Simulation summary

* MoNiSi [Pnma]: DFT (r2SCAN) net magnetic moment 0.00 μB/formula unit
* FeAlO₃ [R3c]: r2SCAN+U net moment per formula unit 0.00 μB
* NaMgScWO₆ [P2₁]: DFT (r2SCAN) net moment 0.00 μB per formula unit
* TaCo₄Ga₃ [I4/mmm]: mBEEF total magnetic moment per formula unit 2.74 μB